Computed values

According to r²SCAN, SnAl2Ta5 in Fmmm has a calculated band gap of 0.00 eV.
At the LDA level, the As_{Si} defect in Ge11Si in C2 (1 in 4) (remark: doubtful: it includes the strain energy of another functional's geometry) shows a substitution energy of 0.39 eV.
At the r²SCAN+rVV10 level, NbS2I2 in C2/m shows a calculated least direct gap with spin-orbit coupling of 1.59 eV.
According to r²SCAN with independent particles and r²SCANh's gap, at long wavelengths, pyrochlore Pt2Lu2O7 (gap: own, wavelength: 295, thickness: 500) has a long-wave refractive index by independent particles of 2.422 and a long-wave birefringence by independent particles of 0.000.
According to r²SCAN+rVV10 with HSE06 band edges, F on O's site in ZnMoTeO6 in P21212 (site 4c at 0.22 0.67 0.11) has a unpaired electrons (charge +1) of 0.00, a unpaired electrons (charge 0) of 1 and a unpaired electrons (charge -1) of 0.00.
At the r²SCAN level, NaScSi2O6 in C2/c (at 600 K) shows a lattice thermal conductivity (a) of 2.3 W/(m K), a lattice thermal conductivity (b) of 2.3 W/(m K) and a lattice thermal conductivity (c) of 4.0 W/(m K).
According to r²SCAN, Ir5Ga6 in Immm has a states at the Fermi level per eV per atom of its element (Ir 5d) of 0.35, a states at the Fermi level per eV per atom of its element (Ga 4s) of 0.049 and a states at the Fermi level per eV per atom of its element (Ga 4p) of 0.16.
According to r²SCAN, KSrPuF6 in P-31c has a sizes of spin moments (with spin-orbit coupling, Pu) of 4.24 μB and a net spin moment (with spin-orbit coupling) of 4.86 μB per formula unit.
At the HSE level, TiTaCu in P4/nmm (at 6 GPa) shows a volume of 15.1 Å³/atom.
According to r²SCAN, CuSrBaGe3 in Fmmm has a resistivity times mean free path along worst axis of 141 ×10⁻¹⁶ Ω m².
According to r²SCAN, PtMgY2O6 in P21/c has an energy above hull of 20 meV/atom, a cohesive energy of 6.05 eV/atom, a density of 7.13 g/cm³ and a formation energy with spin-orbit coupling of -2.787 eV/atom.
At the r²SCAN level, Al2IrSr in Cmcm shows a states at the Fermi level of 0.41 per eV per atom.
At the r²SCAN level, In11PtLa3 in P4/mmm shows a volume of 25.9 Å³/atom.
According to HSE06, on the structure from r²SCAN+U+rVV10, of the electrons alone, at long wavelengths, CuBF5 in P-1 has a birefringence of 0.066 and a refractive index of 1.419.
At the r²SCAN level, ZnCa3O4 in Pmn21 (remark: signs depend on the cell's orientation) shows an ions' part of the Pockels coefficient (r33) of -2.17 pm/V, an ions' part of the Pockels coefficient (r13) of -0.30 pm/V, an ions' part of the Pockels coefficient (r23) of -0.24 pm/V, an ions' part of the Pockels coefficient (r42) of -0.04 pm/V and an ions' part of the Pockels coefficient (r51) of -0.03 pm/V.
At the r²SCAN level, Mg2BaN2 in I4/mmm shows a nearest neighbours (Mg–N) of 2.11 Å and a nearest neighbours (Ba–N) of 3.21 Å.
At the r²SCAN level, CaCu3Ga2Ru2O12 in C2/m shows a hole mass (along a) of 0.20 m_e, a hole mass (along b) of 1.5 m_e and a hole mass (normal to the ab plane) of 5.4 m_e.
According to r²SCAN, AlPt6Sr2B in R-3m has a states at the Fermi level of 0.32 per eV per atom.
At the r²SCAN level, the (110) ZnNi2Mn surface in Fm-3m (4.0 Å film) (remark: doubtful) shows a spin polarisation near the Fermi level of -15.52 %.
At the r²SCAN level, ScCsS2 in C2/c shows a static dielectric constant of 7.6.
At the r²SCAN+rVV10 level, half-Heusler BiPdCe shows an electron density of states mass of 2.1 m_e, an effective density of conduction states at 300 K of 7.8e+19 per cm³, a distance to the next conduction band of its spin of 0.32 eV, a hole mass of 13 m_e, a hole density of states mass of 19 m_e and an effective density of valence states at 300 K of 2.1e+21 per cm³.
At the r²SCAN level, Zr2Al3Si2 in C2/m shows a volume of 16.7 Å³/atom.
According to r²SCAN+U, MnNbO4 in Pm has a volume of 11.8 Å³/atom.
According to r²SCAN, Ir2LaGeSi in I4mm has a formation energy of -1.00 eV/atom.